Computed values

HSE06 predicts that monoclinic Cr1 P1 S3 Se1 in C2/m has a computed band gap of 2.16 eV.
r2SCAN gives hexagonal Ca1 Mn6 P4 in P-6m2 a magnetisation μ0M of 0.030 T and a Fermi-level spin polarization of 22 %.
r2SCAN gives trigonal Bi1 Mn1 O6 Pb1 in P-31c a Pb 6s partial density of states at the Fermi level per eV per Pb atom of 0.55, a Pb 6p partial density of states at the Fermi level per eV per Pb atom of 0.020, a Bi 6s partial density of states at the Fermi level per eV per Bi atom of 0.028, a Bi 6p partial density of states at the Fermi level per eV per Bi atom of 0.031, a Mn 3d partial density of states at the Fermi level per eV per Mn atom of 0.24 and an O 2p partial density of states at the Fermi level per eV per O atom of 0.18.
r2SCAN gives orthorhombic Ag1 Ga2 Sc1 in Cmcm a N(EF) of 0.39 per eV per atom.
r2SCAN gives monoclinic Cu1 O8 Sc1 W2 in C2/c a conduction-band density-of-states effective mass of 3.0 mₑ, an electron effective density of states (Nc) at room temperature of 1.3e+20 cm⁻³, an energy difference between the first and second conduction bands of 0.28 eV, a hole effective mass mh* of 4.2 mₑ, a density of states effective mass of holes of 6.8 mₑ and an effective valence band density of states (300 K) of 4.5e+20 cm⁻³.
r2SCAN+rVV10 with HSE06 band edges predicts that Ar(111) (Fm-3m) deposited on SiB3(110) (Imma) has a VBM of Ar relative to SiB3 of -5.73 eV and a CBM of Ar relative to SiB3 of 2.50 eV.
HSE06 gives rhombohedral Cs1 La1 S2 in R-3m a computed min. direct gap of 3.577 eV.
r2SCAN+rVV10 predicts that monoclinic C11H10Br2N4 in C2/c has a formation enthalpy of -0.01 eV atom⁻¹.
r2SCAN gives tetragonal Cs2 F4 Hg1 in I4/mmm a bulk modulus of 34 GPa.
r2SCAN predicts that hexagonal Al1 C2 Ta4 Zn1 in P-6m2 has a Ta 5d orbital occupancy per atom of 4.0, an occupied Ta 5d band centre relative to EF of -3.51 eV, a Zn 3d orbital occupancy per atom of 9.9, an occupied Zn 3d band centre relative to EF of -7.00 eV, an Al 3p orbital occupancy per atom of 2.3 and an occupied Al 3p band centre relative to EF of -3.61 eV.
r2SCAN+SOC predicts that conduction-band electrons in monoclinic Cu2SiS3 has a Seebeck coefficient at 600 K and a carrier concentration of 1e+18 cm⁻³ of -556 μV/K, a Seebeck coefficient at 600 K and a carrier concentration of 1e+19 cm⁻³ of -367 μV/K, a Seebeck coefficient at 600 K and a carrier concentration of 1e+20 cm⁻³ of -224 μV/K and a Seebeck coefficient at 600 K and a carrier concentration of 1e+21 cm⁻³ of -122 μV/K.
r2SCAN predicts that tetragonal Au1 Y5 Zn4 in P4/mmm has a real part of the dielectric constant at a wavelength of 633 nm of 0.74 and an ε2 at 633 nm of 15.
r2SCAN+rVV10 predicts that TlCr2Se4 in P2/m has a magnitude of the Cr spin magnetic moment with spin-orbit coupling of 2.82 μB, a magnitude of the Se spin magnetic moment with spin-orbit coupling of 0.18 μB and a net spin moment with SOC of 5.22 μB per formula unit.
r2SCAN predicts that the point defect Va(Nb)[0] in monoclinic Nb6C5 (site 8j at 0.24 0.18 0.25, Nb-rich) has a formation energy before relaxation of 4.45 eV and a Δμ_tot of 0.0 μB.
HSE06 gives cubic Al1 Cs2 F6 Tl1 in Fm-3m a computed band gap of 6.78 eV.
r2SCAN with HSE06 band edges gives the point defect F(O) in beta-RbSmMo2O8 (site 8d at 0.24 0.41 0.68) a N_unpaired (q = +1) of 0.00 and a N_unpaired (q = 0) of 1.
HSEsol predicts that a neutral Ag-on-Au antisite in HfAuAg in P4/nmm (24-atom cell) has an electronic density of states near the Fermi level (within about 0.4 eV) of 0.342 states/eV per atom.
r2SCAN+rVV10 gives cubic Br6 Cd1 Cl2 Na6 in Fm-3m a G of 13.4 GPa, an elastic modulus of 33.5 GPa, a transverse contraction ratio of 0.25, a mass density of 3.44 g/cm³, a bulk modulus (K) of 22.1 GPa and a universal anisotropy index A^U of 0.34.
r2SCAN predicts that TiTa5Ir2 in P-4m2 has a formation enthalpy of -0.57 eV atom⁻¹.
r2SCAN+D3(BJ)-ATM gives a two-dimensional crystal of triclinic As2 S1 Te2 in P-1 (1 layer) a computed min. direct gap of 0.686 eV.
r2SCAN predicts that CrRh7 in Fm-3m has a cell volume per atom of 13.7 A^3/atom.
r2SCAN+rVV10 gives trigonal Bi2 Ca1 Mg2 in P-3m1 (at 300 K) a 50% thermal conductivity accumulation frequency of 39 cm-1 and a 90% thermal conductivity accumulation frequency of 68 cm-1.
r2SCAN+rVV10 predicts that monoclinic Cr1 S6 V2 in P2/c has a V quadrupolar coupling constant CQ (absolute value) of 5.18 MHz and a highest nuclear quadrupole resonance frequency of vanadium of 1.02 MHz.
r2SCAN predicts that Os-189 Mossbauer data on orthorhombic Na2 O7 Os2 in Imma has a ⟨δ⟩ relative to a ¹⁸⁹Ir Mössbauer source of -0.90 mm/s.